DFT results

| compound | symmetry | functional | γ [mJ/(mol K²)] |
|---|---|---|---|
| Sc2RuNi | No. 225 | PBEsol+DMFT | 4.832 |
| W2V2CN3 | No. 65 | PBEsol+DMFT | 21.032 |